Simulation summary

Formula	Space group	Functional	Result
WMoGe4	P4/mmm	DFT-PBEsol	unit cell volume 89.24 Å³; number of atoms in the cell 6
GaAlNP	P3m1	vdW-DF-cx	unit cell volume (Z = 1) 63.62 Å³
Y3Sc4AlN8	Pmmm	r²SCAN+D3(BJ)	unit cell volume 195.1 Å³; number of atoms in the cell 16
CoNiSn2	P4/mmm	PET-OMat-S (machine-learned potential)	conventional cell volume (4 atoms) 63.82 Å³
NbRu2Al	Fm-3m	DFT-HSE06	volume of the unit cell (Z = 4) 229.8 Å³; volume per atom 14.36 Å³
2H-GaAs	-	MS-B86bl	unit-cell volume (4 atoms) 93.45 Å³
Ti4MoWNi2Si8	Cm	DFT-PBEsol	unit cell volume (32 atoms) 444.9 Å³
In3AlP4	Pm	revPBE0	unit cell volume 196.3 Å³; number of formula units Z 1
melilite-type Dy2Be2GeO7	-	DFT-r2SCAN	unit cell volume 260.4 Å³; number of atoms in the cell 24
LaPd2Al	R-3m	DFT-PBEsol	unit cell volume (hexagonal axes) 242.7 Å³; number of formula units Z 3
Pb2HgSeS2	C2/c	DFT-PBEsol	unit-cell volume (24 atoms) 606.1 Å³; volume per atom 25.26 Å³
Hf2VMoSi4	Pmmm	DFT-PBE	cell volume V (8 atoms) 124.9 Å³
RbKPdBrCl3	Pm	DFT-r2SCAN	unit-cell volume 224.3 Å³; number of formula units Z 1; volume per atom 32.04 Å³
monoclinic AlNbO4	-	PET-OMat-S (machine-learned potential)	cell volume V (Z = 4) 293.3 Å³
In2NbBr6	C2/m	DFT-PBEsol	unit-cell volume 534.3 Å³; number of atoms in the cell 18; volume per atom 29.69 Å³
SnSi4CGe4	R3m	GFN1-xTB (tight binding)	volume of the unit cell (hexagonal axes, 30 atoms) 640.0 Å³; volume per atom 21.33 Å³
C28H32NiP2S2	P-1	r²SCAN+rVV10	unit cell volume 632.5 Å³; number of formula units Z 1
LaCuAl3	Fmm2	DFT-PBEsol	cell volume (Z = 4) 383.7 Å³; volume per atom 19.19 Å³
Ta5Pd	P-1	DFT-r2SCAN	unit cell volume (Z = 1) 104.9 Å³
Hf2Zr4Ga3O3	P1	DFT-HSE06	unit cell volume 187.9 Å³; number of atoms in the cell 12
In3GaN4	Pm-3m	PET-OMAD-S (machine-learned potential)	unit cell volume (8 atoms) 95.49 Å³
Na4PdO3	P-1	DFT-r2SCAN	unit cell volume (Z = 2) 229.4 Å³
Sn2ZrS4Te2	P-3m1	rev-vdW-DF2	volume of the conventional unit cell 231.4 Å³; number of atoms in the cell 9
PrC16Br2	Pmma	r²SCAN+rVV10	cell volume V (Z = 2) 565.4 Å³
NaLiBe2As2	P4/nmm	DFT-r2SCAN	cell volume V (12 atoms) 190.1 Å³
ZrFeCoGa	F-43m	DFT (LDA)	cell volume V (Z = 4) 205.9 Å³
Ti2Mo2C3	I4/mmm	DFT-r2SCAN	unit cell volume 160.9 Å³; number of atoms in the cell 14; volume per atom 11.50 Å³
SrMoNiP2	I-4m2	DFT-PBEsol	unit cell volume (10 atoms) 179.4 Å³
Nb8Cu3Ag	I4mm	DFT-r2SCAN	volume of the conventional unit cell (Z = 2) 396.3 Å³
Na2MgAlGe2	P-4m2	DFT-r2SCAN	cell volume V (6 atoms) 133.1 Å³
Ni7O8	P4/mmm	PBE+U	volume of the unit cell (Z = 1) 149.7 Å³
Ti3Co3SnSi2	P-62m	MACE-MPA-0 (machine-learned potential)	unit cell volume (Z = 1) 127.8 Å³; volume per atom 14.19 Å³